[r2SCAN+rVV10] monoclinic PtSrH3 in C2/c: total magnetic moment = 0.00 μB per formula unit
[optB86b-vdW] trigonal dititanium carbide in P-3m1: total magnetization per formula unit = 0.00 Bohr magnetons
[r2SCAN] Ca8Sn2Ge in C2/m: magnetic moment = 2.80 μB per formula unit
[PBE] hexagonal GdRbF4 in P-6: total spin moment = 7.00 μB/formula unit
[r2SCAN] Li3NbO4 in Pmn21: total spin moment = 0.00 μB/formula unit
[r2SCAN] tetragonal Al4IrEuSi2 in P4/mmm: magnetic moment = 0.00 μB per formula unit
[r2SCAN] orthorhombic InZn2Zr2 in Cmmm: net magnetic moment = 0.00 μB per formula unit
[r2SCAN] tetragonal Cr3CN2 in P4/mmm: total spin moment = 0.20 μB per formula unit
[HSE06] BiPaNpO6 in P3m1 (remark: the magnetic order is undecided): magnetic moment = 3.00 μB per formula unit
[PBE] NbW2Ni3B3 in Amm2: magnetic moment = 0.00 μB per formula unit
[r2SCAN] BaCd2P2 in P-3m1: total spin moment = 0.00 μB/formula unit
[r2SCAN] Hf8Ni2Al9 in P-6m2: magnetic moment per formula unit = 0.00 μB